r2SCAN+rVV10 gives Pd2InF8 (C2/m) a mean Bader charge on palladium atoms of 1.43 e, a mean Bader charge on indium atoms of 2.24 e and a mean Bader charge on fluorine atoms of -0.64 e. r²SCAN gives ZrPtAl2 intermetallic (Pnma, orthorhombic) a mean Bader charge on zirconium atoms of 1.43 e, a mean Bader charge on platinum atoms of -3.19 e and a mean Bader charge on aluminum atoms of 0.88 e. r²SCAN gives PtAlO2 (P63/mmc) a mean Bader charge on platinum atoms of 0.44 e, a mean Bader charge on aluminum atoms of 2.59 e and a mean Bader charge on oxygen atoms of -1.51 e. r2SCAN+U gives CuMo3O10·H2O (Pnma, orthorhombic) a mean Bader charge on copper atoms of 1.38 e, a mean Bader charge on molybdenum atoms of 2.85 e, a mean Bader charge on oxygen atoms of -1.02 e and a mean Bader charge on hydrogen atoms of 0.64 e. r2SCAN+U gives ZnMnP2O7 (P-1) a mean Bader charge on zinc atoms of 1.45 e, a mean Bader charge on manganese atoms of 1.61 e, a mean Bader charge on phosphorus atoms of 3.88 e and a mean Bader charge on oxygen atoms of -1.55 e. r2SCAN+rVV10 gives Cs5In(P2Se6)2 (P42/m) a mean Bader charge on cesium atoms of 0.81 e, a mean Bader charge on indium atoms of 1.22 e, a mean Bader charge on phosphorus atoms of 0.44 e and a mean Bader charge on selenium atoms of -0.59 e. r²SCAN gives Mg3Hf2Ni2 intermetallic (Cmmm, orthorhombic) a mean Bader charge on magnesium atoms of 0.40 e, a mean Bader charge on hafnium atoms of 1.24 e and a mean Bader charge on nickel atoms of -1.84 e. r²SCAN predicts that Nb7Ru (I4/mmm) has a mean Bader charge on niobium atoms of 0.21 e and a mean Bader charge on ruthenium atoms of -1.47 e. r2SCAN+rVV10 predicts that S6Sb3Y (P2_1/m, monoclinic) has a mean Bader charge on yttrium atoms of 2.02 e, a mean Bader charge on antimony atoms of 1.27 e and a mean Bader charge on sulfur atoms of -0.97 e. r2SCAN+rVV10 predicts that potassium thallium calcium chloride (K2TlCaCl6) (P2_1/c, monoclinic) has a mean Bader charge on potassium atoms of 0.87 e, a mean Bader charge on thallium atoms of 1.06 e, a mean Bader charge on calcium atoms of 1.59 e and a mean Bader charge on chlorine atoms of -0.73 e. r²SCAN gives manganese indium aluminum sulfide (MnInAlS4) (Imma, orthorhombic) a mean Bader charge on manganese atoms of 1.31 e, a mean Bader charge on indium atoms of 1.48 e, a mean Bader charge on aluminum atoms of 2.33 e and a mean Bader charge on sulfur atoms of -1.28 e. r2SCAN+rVV10 gives sodium yttrium uranium selenide (Na3Y2USe6) (C2/m, monoclinic) a mean Bader charge on sodium atoms of 0.86 e, a mean Bader charge on yttrium atoms of 1.96 e, a mean Bader charge on uranium atoms of 1.84 e and a mean Bader charge on selenium atoms of -1.39 e. r²SCAN gives CaCl2EuH2O2 (P3m1, trigonal) a mean Bader charge on calcium atoms of 1.63 e, a mean Bader charge on europium atoms of 1.60 e, a mean Bader charge on oxygen atoms of -1.36 e, a mean Bader charge on hydrogen atoms of 0.57 e and a mean Bader charge on chlorine atoms of -0.82 e. r²SCAN predicts that bcc Ra has a mean Bader charge on radium atoms of 0.00 e. r2SCAN+rVV10 predicts that sodium yttrium scandium selenide (Na3Y2ScSe6) (C2/m, monoclinic) has a mean Bader charge on sodium atoms of 0.86 e, a mean Bader charge on yttrium atoms of 1.96 e, a mean Bader charge on scandium atoms of 1.83 e and a mean Bader charge on selenium atoms of -1.39 e. r²SCAN predicts that BLa2Pd6Si (R-3m, rhombohedral) has a mean Bader charge on lanthanum atoms of 1.63 e, a mean Bader charge on palladium atoms of -0.58 e, a mean Bader charge on silicon atoms of 0.11 e and a mean Bader charge on boron atoms of 0.10 e. r2SCAN+rVV10 gives C14H15N5S2 (P-1, triclinic) a mean Bader charge on carbon atoms of 0.25 e, a mean Bader charge on hydrogen atoms of 0.12 e, a mean Bader charge on nitrogen atoms of -1.12 e and a mean Bader charge on sulfur atoms of 0.11 e. r²SCAN predicts that Ca2Pd2ZnAl intermetallic (Ibam, orthorhombic) has a mean Bader charge on calcium atoms of 1.36 e, a mean Bader charge on palladium atoms of -2.13 e, a mean Bader charge on zinc atoms of 0.05 e and a mean Bader charge on aluminum atoms of 1.49 e. r2SCAN+U gives rock-salt MnO (Fm-3m) a mean Bader charge on manganese atoms of 1.48 e and a mean Bader charge on oxygen atoms of -1.48 e. r²SCAN predicts that Pt6Cu5Sn (Immm) has a mean Bader charge on platinum atoms of -0.51 e, a mean Bader charge on copper atoms of 0.38 e and a mean Bader charge on tin atoms of 1.15 e. r²SCAN gives zirconium manganese telluride (Zr6MnTe2) (P-62m, hexagonal) a mean Bader charge on zirconium atoms of 0.87 e, a mean Bader charge on manganese atoms of -1.84 e and a mean Bader charge on tellurium atoms of -1.70 e. r²SCAN gives Mg3Ag4Zn4 intermetallic (I4/mmm, tetragonal) a mean Bader charge on magnesium atoms of 1.56 e, a mean Bader charge on silver atoms of -0.97 e and a mean Bader charge on zinc atoms of -0.20 e. r²SCAN predicts that FeCo5Ga6 (Immm) has a mean Bader charge on iron atoms of -0.12 e, a mean Bader charge on cobalt atoms of -0.32 e and a mean Bader charge on gallium atoms of 0.29 e. r2SCAN+rVV10 gives Br4Cs2GeI2 (I4/mmm, tetragonal) a mean Bader charge on cesium atoms of 0.84 e, a mean Bader charge on germanium atoms of 1.30 e, a mean Bader charge on iodine atoms of -0.40 e and a mean Bader charge on bromine atoms of -0.55 e.